Calculated properties

formula  space group  method  remark  result
Ba₃(BO₃)₂  R3̄c  r2SCAN shifted to the HSE06 gap  -  direct absorption edge (α = 1 μm⁻¹) 6.24 eV; calculated absorption onset relative to the band gap 0.22 eV; direct absorption edge (α = 10 μm⁻¹) 6.81 eV; α_dir(589 nm) 0.00 per μm; limiting efficiency of a 0.5-micrometre-thick solar cell based on the direct absorption spectrum 0.0 %
C₁₇H₂₀Br₂O  P2₁  r2SCAN+rVV10 shifted to the HSE06 gap  -  direct absorption edge (α = 1 μm⁻¹) 4.35 eV; calculated absorption onset relative to the band gap 0.84 eV; direct absorption edge (α = 10 μm⁻¹) 5.25 eV; α_dir(589 nm) 0.00 per μm; limiting efficiency of a 0.5-micrometre-thick solar cell based on the direct absorption spectrum 0.1 %
Cs₃Tm₂YS₆  C2/m  r2SCAN+rVV10 shifted to the HSE06 gap  4f levels left out  direct absorption edge (α = 1 μm⁻¹) 3.67 eV; calculated absorption onset relative to the band gap 0.64 eV; direct absorption edge (α = 10 μm⁻¹) 3.83 eV; α_dir(589 nm) 0.00 per μm; limiting efficiency of a 0.5-micrometre-thick solar cell based on the direct absorption spectrum 0.5 %
C₃H₂KN₅O₅  P2₁/c  r2SCAN+rVV10 shifted to the HSE06 gap  -  direct absorption edge (α = 1 μm⁻¹) 3.09 eV; calculated absorption onset relative to the band gap 0.01 eV; α_dir(589 nm) 0.00 per μm; limiting efficiency of a 0.5-micrometre-thick solar cell based on the direct absorption spectrum 2.8 %
CsUV₃O₁₁  P2₁/c  r2SCAN+rVV10 shifted to the HSE06 gap  -  direct absorption edge (α = 1 μm⁻¹) 3.38 eV; calculated absorption onset relative to the band gap 0.00 eV; direct absorption edge (α = 10 μm⁻¹) 3.47 eV; α_dir(589 nm) 0.00 per μm; limiting efficiency of a 0.5-micrometre-thick solar cell based on the direct absorption spectrum 1.8 %
Ba₂(CN₂)ICl  Cm  r2SCAN+rVV10 shifted to the HSE06 gap  -  direct absorption edge (α = 1 μm⁻¹) 5.38 eV; calculated absorption onset relative to the band gap 0.30 eV; direct absorption edge (α = 10 μm⁻¹) 5.46 eV; α_dir(589 nm) 0.00 per μm; limiting efficiency of a 0.5-micrometre-thick solar cell based on the direct absorption spectrum 0.0 %
Zr₆Nb₂O₁₇  C2  r2SCAN shifted to the HSE06 gap  -  direct absorption edge (α = 1 μm⁻¹) 4.67 eV; calculated absorption onset relative to the band gap 0.21 eV; direct absorption edge (α = 10 μm⁻¹) 5.02 eV; α_dir(589 nm) 0.00 per μm; limiting efficiency of a 0.5-micrometre-thick solar cell based on the direct absorption spectrum 0.0 %
Rb6CaI8  R-3  r2SCAN shifted to the HSE06 gap with spin–orbit coupling  -  direct absorption edge (α = 1 μm⁻¹) 4.54 eV; calculated absorption onset relative to the band gap 0.10 eV; direct absorption edge (α = 10 μm⁻¹) 5.10 eV; α_dir(589 nm) 0.00 per μm; limiting efficiency of a 0.5-micrometre-thick solar cell based on the direct absorption spectrum 0.0 %
AgIr(SO₄)₂  C2/m  r2SCAN shifted to the HSE06 gap  -  direct absorption edge (α = 1 μm⁻¹) 3.67 eV; calculated absorption onset relative to the band gap 0.04 eV; direct absorption edge (α = 10 μm⁻¹) 4.65 eV; α_dir(589 nm) 0.00 per μm; limiting efficiency of a 0.5-micrometre-thick solar cell based on the direct absorption spectrum 0.5 %
C₁₂H₁₆N₂O₄  P2₁/c  r2SCAN+rVV10 shifted to the HSE06 gap  -  direct absorption edge (α = 1 μm⁻¹) 4.38 eV; calculated absorption onset relative to the band gap 0.01 eV; direct absorption edge (α = 10 μm⁻¹) 4.47 eV; α_dir(589 nm) 0.00 per μm; limiting efficiency of a 0.5-micrometre-thick solar cell based on the direct absorption spectrum 0.0 %
C₅H₆FN₃O₃  P2₁/m  r2SCAN+rVV10 shifted to the HSE06 gap  -  direct absorption edge (α = 1 μm⁻¹) 4.56 eV; calculated absorption onset relative to the band gap 0.14 eV; direct absorption edge (α = 10 μm⁻¹) 4.58 eV; α_dir(589 nm) 0.00 per μm; limiting efficiency of a 0.5-micrometre-thick solar cell based on the direct absorption spectrum 0.0 %
Cs₂H₂Po  C2/c  r2SCAN+rVV10 shifted to the HSE06 gap  -  direct absorption edge (α = 1 μm⁻¹) 3.48 eV; calculated absorption onset relative to the band gap 0.28 eV; direct absorption edge (α = 10 μm⁻¹) 3.66 eV; α_dir(589 nm) 0.00 per μm; limiting efficiency of a 0.5-micrometre-thick solar cell based on the direct absorption spectrum 1.3 %